First-principles data

compound & space group & method & result \\
\hline
CeSrN$_2$ & R$\bar{3}$m & r²SCAN & u$_{rms}$ of Sr along c at 298 K 0.077 Å; rms displacement of Sr perpendicular to c at 298 K 0.082 Å; u$_{rms}$ of Ce along c at 298 K 0.071 Å; rms displacement of Ce perpendicular to c at 298 K 0.062 Å; u$_{rms}$ of N along c at 298 K 0.086 Å; rms displacement of N perpendicular to c at 298 K 0.096 Å \\
MnAsO$_4$ (manganese(III) arsenate) & P2$_1$/c & r2SCAN+U & root-mean-square displacement of manganese atoms along a at 298 K 0.088 Å; rms displacement of Mn along the b axis at 298 K 0.079 Å; u$_{rms}$ of Mn along c at 298 K 0.069 Å; root-mean-square displacement of arsenic atoms along a at 298 K 0.066 Å; rms displacement of As along the b axis at 298 K 0.064 Å; u$_{rms}$ of As along c at 298 K 0.070 Å \\
Ga$_2$Y & P6/mmm & r²SCAN & u$_{rms}$ of Y along c at 298 K 0.075 Å; rms displacement of Y perpendicular to c at 298 K 0.084 Å; u$_{rms}$ of Ga along c at 298 K 0.138 Å; rms displacement of Ga perpendicular to c at 298 K 0.074 Å \\
ZrGe & Pnma & r²SCAN & root-mean-square displacement of zirconium atoms along a at 298 K 0.065 Å; rms displacement of Zr along the b axis at 298 K 0.065 Å; u$_{rms}$ of Zr along c at 298 K 0.063 Å; root-mean-square displacement of germanium atoms along a at 298 K 0.070 Å; rms displacement of Ge along the b axis at 298 K 0.067 Å; u$_{rms}$ of Ge along c at 298 K 0.070 Å \\
Zr$_2$Se$_3$S & Pmn2$_1$ & r2SCAN+rVV10 & root-mean-square displacement of zirconium atoms along a at 298 K 0.083 Å; rms displacement of Zr along the b axis at 298 K 0.087 Å; u$_{rms}$ of Zr along c at 298 K 0.126 Å; root-mean-square displacement of selenium atoms along a at 298 K 0.088 Å; rms displacement of Se along the b axis at 298 K 0.095 Å; u$_{rms}$ of Se along c at 298 K 0.095 Å \\
MnP-type rhodium silicide & - & r²SCAN & root-mean-square displacement of rhodium atoms along a at 298 K 0.053 Å; rms displacement of Rh along the b axis at 298 K 0.075 Å; u$_{rms}$ of Rh along c at 298 K 0.058 Å; root-mean-square displacement of silicon atoms along a at 298 K 0.063 Å; rms displacement of Si along the b axis at 298 K 0.069 Å; u$_{rms}$ of Si along c at 298 K 0.065 Å \\
Ca5V3O13 & P63/m & r²SCAN & u$_{rms}$ of Ca along c at 298 K 0.083 Å; rms displacement of Ca perpendicular to c at 298 K 0.109 Å; u$_{rms}$ of V along c at 298 K 0.081 Å; rms displacement of V perpendicular to c at 298 K 0.085 Å; u$_{rms}$ of O along c at 298 K 0.117 Å; rms displacement of O perpendicular to c at 298 K 0.125 Å \\
BaBiO$_5$As & P$\bar{1}$ & r²SCAN & root-mean-square displacement of arsenic atoms along a at 298 K 0.101 Å; rms displacement of As along the b axis at 298 K 0.089 Å; u$_{rms}$ of As along c at 298 K 0.098 Å; root-mean-square displacement of oxygen atoms along a at 298 K 0.120 Å; rms displacement of O along the b axis at 298 K 0.119 Å; u$_{rms}$ of O along c at 298 K 0.126 Å \\